Calculated properties

At the PBEsol level, Al2AsSb in P3m1 shows a volume of the conventional unit cell of 103.6 Å³ and a number of formula units Z of 1. At the LDA level, Ca3PtO4 in I4/mmm shows a volume of the conventional unit cell of 205.6 Å³, a number of atoms in the cell of 16 and a volume per atom of 12.85 Å³.